{"compound": "TiFe3Co4", "space_group": "Pmmm, No. 47", "method": "r²SCAN + spin-orbit coupling", "anisotropy field Ba [T]": 0.23, "magnetic hardness parameter κ": 0.25, "BH_max limit [kJ/m³]": 295, "spin contribution to the magnetization [T]": 1.87}
{"compound": "Co3Ni4Ir", "space_group": "C2/m, No. 12", "method": "r²SCAN + spin-orbit coupling", "anisotropy field Ba [T]": 4.5, "magnetic hardness parameter κ": 1.39, "BH_max limit [kJ/m³]": 277, "spin contribution to the magnetization [T]": 1.18}